First-principles data

MgCeRu2P2 in P-3m1, no. 164 / hybrid DFT (HSE06) / unit cell volume 95.46 Å³ / number of atoms in the cell 6
InAl2NP2 in Imm2, no. 44 / DFT (r2SCAN) / unit-cell volume (12 atoms) 219.5 Å³